According to DFT-HSE06, Zn$_{2}$CdMgSeS$_{3}$ (Cm) has a D$_{calc}$ of 4.042 g/cc, an average nearest-neighbor distance ⟨d$_{NN}$⟩ of 2.412 angstrom, a lattice constant a of 7.964 angstrom, a lattice constant b of 8.003 angstrom, a lattice parameter c of 6.953 angstrom and an interaxial angle β in the conventional cell of 124.8 degrees.
According to r²SCAN+rVV10, the X2 oxyorthosilicate-structured Y$_{2}$SiO$_{5}$ (001)–CuPd (110) interface (remark: this method failed a lab check: a work of adhesion's change between two substrates) has a separation work of 1.09 J m⁻², a work of adhesion (limited to the metal's work of cohesion) of 1.09 J m⁻² and a θ$_{c}$ of 116 degrees.
According to r²SCAN+rVV10, KCl (100)/tetragonal PbTiO$_{3}$ (100) has an ideal work of separation (W$_{sep}$) of 0.41 J m⁻², a d$_{min}$ (film–substrate) of 2.59 angstrom and a potential step due to the interface dipole of -0.50 eV.
According to DFT-PBEsol, calcium silver germanide (CaAg$_{2}$Ge$_{2}$) (I4/mmm) (on the lattice of CaNi2Ge2) has a density of states within about 0.2 eV of the Fermi energy of 0.239 states/eV per atom, a polarization-averaged intraband plasma energy of 6.065 eV, an intraband plasma energy for polarisation parallel to the basal plane of 5.680 eV, a free-carrier plasma energy in the c direction of 6.770 eV, an orientation-averaged ρλ product of 13.45 10⁻¹⁶ Ω m² and a product of resistivity and electron mean free path in the ab plane of 15.28 10⁻¹⁶ Ω m².
According to DFT-r2SCAN, wurtzite GaN (P63mc) has a maximum thickness-shear-mode (TSM) coupling coefficient k² of 1.9 %, a highest transverse thin-film piezoelectric coefficient e$_{31}$,f of 0.60 C/m² and a maximum harvesting FOM (e$_{31}$,f)²/(ε_0ε_r) of 3.7 GPa.
According to DFT-r2SCAN, Nb2Co2AlSb (I-42d) has an atomic volume of 16 Å3/atom.
According to DFT-r2SCAN, scandium titanium nitride (ScTi$_{2}$N) (Cmmm) has an imaginary part of the interband dielectric function at 3 eV of 8.7 and an imaginary part of the interband dielectric function at 5 eV of 8.7.
At the DFT-r2SCAN level, iron molybdenum silicide (Fe$_{2}$MoSi) (P4/mmm) shows a R at λ = 450 nm of 52 %, a R at λ = 550 nm of 58 %, a R at λ = 633 nm of 59 % and a R at λ = 650 nm of 59 %.
According to r²SCAN+rVV10, lanthanum bismuth antimonide (LaBiSb$_{2}$) (P4/mmm) (remark: metallic, and in good metals electrons carry most of the heat) has a B/G ratio of 4.37, a longitudinal sound velocity of 3.08 km/s, a transverse sound velocity of 1.29 km/s, a mean sound velocity v$_{m}$ of 1.46 km/s, a Debye temperature T$_{D}$ of 141 K and a minimal lattice thermal conductivity (k$_{min}$) of 0.33 W/m-K.
According to r²SCAN+rVV10, gold aluminum bromide (AuAlBr$_{5}$) (C2/c) has a density of states at the Fermi level of 0.056 per eV per atom.
According to DFT-r2SCAN, bismuth niobium nitride (BiNb$_{15}$N$_{20}$) (Cm) has an elastic shear modulus of 140 GPa and an elastic modulus of 355 GPa.
According to DFT-r2SCAN, barium tungsten oxide (Ba$_{3}$WO$_{6}$) (P1) has an atomic volume of 16 Å3/atom.
At the DFT-r2SCAN level, YZnAl intermetallic (Ima2) shows a V$_{zz}$(Y) of -3.89 ×10²¹ V/m², an EFG asymmetry parameter η at the Y site of 0.47, a V$_{zz}$(Zn) of 4.34 ×10²¹ V/m², an EFG asymmetry parameter η at the Zn site of 0.40, a magnitude of e²qQ/h at the Zn site of 12.8 MHz and a highest NQR transition frequency for Zn of 3.73 MHz.
At the r²SCAN+U level, iron gallium ruthenium oxide (FeGaRuO$_{6}$) (P-31c) shows a magnetic moment on the iron atom of 3.99 μ_B, a magnetic moment on the ruthenium atom of -1.08 μ_B and a magnetic moment on the oxygen atom of 0.04 μ_B.
At the DFT-HSE06 level, cesium magnesium iron hydride (CsMgFeH$_{7}$) (C2) shows a computed VBM–CBM gap of 3.6 eV.
At the r²SCAN+rVV10 shifted to the HSE06 gap level, magnesium cadmium antimonide (Mg$_{2}$CdSb$_{2}$) (P3m1) shows an index of refraction at 589 nm for light polarized perpendicular to the c-axis of 4.62 and a refractive index at 589 nm for light polarized along c of 5.03.